First-principles data

* alpha-B, at 2.5 GPa: r²SCAN min. optical phonon freq. at Γ (imag. as negative) 492.0 cm⁻¹, linear CTE α_avg (300 K) 3.304 ×10⁻⁶ K⁻¹, linear thermal expansion coefficient perpendicular to the c axis at 300 K 3.566 ×10⁻⁶ K⁻¹, CTE ∥ c at 300 K 2.779 ×10⁻⁶ K⁻¹, mean Gruneisen parameter ⟨γ⟩ (300 K) 0.899, isobaric heat capacity at 300 K 10.67 J/(mol K) [lab value: B (phase not stated) at ambient pressure: linear thermal expansion coefficient = 4.8 10⁻⁶/K (polycrystal, 298 to 573 K), linear thermal expansion coefficient = 5 10⁻⁶/K (273 to 373 K), linear thermal expansion coefficient = 5 10⁻⁶/K (296 K, boron fibre, density 2.4 g/cm3), heat capacity = 2.65 cal/(mol K) (298 K, crystalline); B (β, R-3m) at ambient pressure: Grüneisen parameter = 1 (high-temperature limit, thermal expansion data)]